First-principles data

orthorhombic La2Se2S [Cmc21] | DFT (r2SCAN) (remark: signs depend on the cell's orientation) | SHG coefficient d33: 22.2 pm/V | SHG coefficient d31: -15.6 pm/V | SHG coefficient d32: 8.79 pm/V
tetragonal ordered ZnTe0.2Se0.8 [I-4m2] | DFT (r2SCAN) (remark: signs depend on the cell's orientation) | SHG coefficient d31: -28.3 pm/V
triclinic Sr2B5O9(OH)·H2O [P1] | DFT (r2SCAN) (remark: signs depend on the cell's orientation) | SHG coefficient d31: 0.38 pm/V | SHG coefficient d23: -0.33 pm/V | SHG coefficient d11: -0.12 pm/V | SHG coefficient d14: 0.02 pm/V
SrHfGe2O7 [C2] | DFT (r2SCAN) (remark: signs depend on the cell's orientation) | SHG coefficient d23: 0.77 pm/V | SHG coefficient d16: -0.67 pm/V | SHG coefficient d14: -0.67 pm/V | SHG coefficient d22: -0.26 pm/V
half-Heusler HoNiSb | DFT (r2SCAN) (remark: signs depend on the cell's orientation) | SHG coefficient d14: -203 pm/V
BaTeF6 [Fdd2] | DFT (r2SCAN) (remark: signs depend on the cell's orientation) | SHG coefficient d33: -0.30 pm/V | SHG coefficient d32: -0.26 pm/V | SHG coefficient d31: 0.05 pm/V
monoclinic CdSiAsP [Cc] | DFT (r2SCAN) (remark: signs depend on the cell's orientation) | SHG coefficient d31: -96.4 pm/V | SHG coefficient d32: 96.1 pm/V | SHG coefficient d13: -7.30 pm/V | SHG coefficient d11: 3.95 pm/V | SHG coefficient d12: -1.68 pm/V | SHG coefficient d33: 0.04 pm/V